{"compound": "TaMn2In", "space_group": "#123", "system": "no spin", "method": "WC", "remark": "doubtful: it includes the strain energy of another functional's geometry", "ΔE vs. FM start [meV per Mn atom]": 116.8}